Calculated properties

| Crystal | Space group | Theory | Result |
|---|---|---|---|
| Y2Au2Sn | P4/mbm | r2SCAN | V_zz at the Y nucleus -6.10 ×10²¹ V/m²; Y-site field-gradient asymmetry parameter 0.85; V_zz at the Sn nucleus 3.53 ×10²¹ V/m²; Sn-site field-gradient asymmetry parameter 0.00 |
| NaTlCaF6 | P42nm | r2SCAN | V_zz at the Ca nucleus 2.28 ×10²¹ V/m²; Ca-site field-gradient asymmetry parameter 0.36; modulus of the calcium nuclear quadrupole coupling e²Qq/h 2.25 MHz; highest ν_NQR(Ca) 0.475 MHz |
| C7H14ClNO6 | P-1 | r²SCAN+rVV10 | V_zz at the N nucleus 7.56 ×10²¹ V/m²; N-site field-gradient asymmetry parameter 0.67; modulus of the nitrogen nuclear quadrupole coupling e²Qq/h 3.73 MHz; highest ν_NQR(N) 3.43 MHz; V_zz at the Cl nucleus -3.19 ×10²¹ V/m²; Cl-site field-gradient asymmetry parameter 0.52 |
| C15H13FN2O | P2_1 | r²SCAN+rVV10 | V_zz at the O nucleus -13.7 ×10²¹ V/m²; O-site field-gradient asymmetry parameter 0.41; modulus of the oxygen nuclear quadrupole coupling e²Qq/h 8.49 MHz; highest ν_NQR(O) 2.47 MHz; V_zz at the F nucleus 27.0 ×10²¹ V/m²; F-site field-gradient asymmetry parameter 0.19 |